{"compound": "LuBiO₄", "space_group": "C2/c", "method": "r2SCAN meta-GGA", "root mean square displacement (RMSD) of Lu along the crystallographic a axis at 298 K [angstrom]": 0.066, "rms displacement of Lu along the b axis at 298 K [angstrom]": 0.067, "rms displacement of Lu along c at 298 K [angstrom]": 0.069, "root mean square displacement (RMSD) of Bi along the crystallographic a axis at 298 K [angstrom]": 0.061, "rms displacement of Bi along the b axis at 298 K [angstrom]": 0.069, "rms displacement of Bi along c at 298 K [angstrom]": 0.057}